r2SCAN gives Sr2ZnO2(SO4) (P21) a net magnetic moment of 0.00 μB per formula unit.

r2SCAN+rVV10 predicts that YZrNbN3 (P3m1) has a total magnetic moment per formula unit of 0.00 μB.

r2SCAN gives RbBaAu3 (Cmcm) a total magnetic moment of 0.00 μB/formula unit.

r2SCAN gives LiBH4 (P42/nmc) a net magnetic moment of 0.00 μB/formula unit.

r2SCAN+U gives CrTiSbO6 (P42nm) a M_tot of 0.00 μB per formula unit.

r2SCAN predicts that MgCuGa (P-62m) has a magnetic moment of 0.00 μB per formula unit.

r2SCAN predicts that K2Na8Ba2O7 (P-3m1) has a total magnetic moment per formula unit of 0.00 Bohr magnetons.

HSE06 gives Pd3As (Pnma) a net magnetic moment of 0.00 μB/formula unit.